| crystal | symmetry | method | nearest-neighbour bond length d(Sc–O) [Å] | nearest-neighbour bond length d(Sc–Au) [Å] |
|---|---|---|---|---|
| Au2 O1 Sc4 | I4/mmm | r2SCAN meta-GGA | 2.16 | 2.65 |